Computed values

| Formula | Symmetry | Functional | Calculated band gap [eV] |
|---|---|---|---|
| Ag2Cd2Be2AlBS8 | P-4, No. 81 | HSE06 | 3.1 |
| Sb2Te5 | Fdd2, No. 43 | HSE06 | 1.6 |